DFT results

InPd₄Ca₂Si₃ (P4̄m2, tetragonal); DFT (r2SCAN); real part ε_1 of the complex permittivity for 633 nm light: -10; ε_2 at 633 nm: 13
Hf₄C₂TeS (P6̄m2, hexagonal); DFT (r2SCAN); real part ε_1 of the complex permittivity for 633 nm light: -2.4; ε_2 at 633 nm: 14